Computed values

When Cs<sub>3</sub>CoO<sub>3</sub>(O<sub>3</sub>) (C2/m, #12) is calculated with r2SCAN+U, the net magnetic moment is 0.00 μB per formula unit.
When AlTeBr (Pbca) is calculated with HSE06+D3, the total spin moment is 0.00 μB per formula unit.
We ran HSE06 on AgCuO<sub>2</sub> (C2/m, #12) and found that its total magnetic moment is 0.00 μB per formula unit.
We ran r2SCAN on Ca<sub>3</sub>Zn<sub>5</sub>Ge (Ima2, #46) and found that its total spin moment per formula unit is 0.00 μB.
We ran r2SCAN on NdZnAsO (P4/nmm, #129) (remark: doubtful: the cells may be in different spin or electronic states, so their differences needn't come from the stated change; other calculations of this phase find no net moment) and found that its net magnetic moment is 3.05 μB/formula unit.
We ran r2SCAN on ScTi<sub>9</sub>N<sub>9</sub> (P-1, #2) and found that its net magnetic moment is 0.00 μB per formula unit.
When MgNiF<sub>5</sub> (C2/c, #15) is calculated with r2SCAN+U, the total spin moment is 0.00 μB per formula unit.
When BaAg<sub>2</sub>CuTe<sub>3</sub> (P4/nmm, #129) is calculated with r2SCAN, the net moment is 0.00 μB/formula unit.